{"formula": "kusachiite (Bi2CuO4)", "case": "Si atom occupying a Cu lattice site (Si_Cu), substituted fraction x = 1/4", "xc": "r2SCAN", "remark": "not the ground state", "substitution energy E_sub [eV]": -2.20}
{"formula": "CrPd6Zn", "sg": "Pmmm", "case": "Ni atom occupying a Zn lattice site (Ni_Zn), substituted fraction x = 1/4", "xc": "r2SCAN", "remark": "doubtful", "substitution energy E_sub [eV]": 1.47}
{"formula": "Sr3ZnPtO6", "sg": "R-3c", "case": "Rh atom occupying a Pt lattice site (Rh_Pt), substituted fraction x = 1/4", "xc": "PBEsol", "substitution energy E_sub [eV]": -0.15}
{"formula": "α-cristobalite GeO2", "sg": "P41212", "case": "Ti substituting for Ge, 1 in 8", "xc": "vdW-DF-C09", "remark": "doubtful: it includes the strain energy of another functional's geometry", "substitution energy E_sub [eV]": -4.68}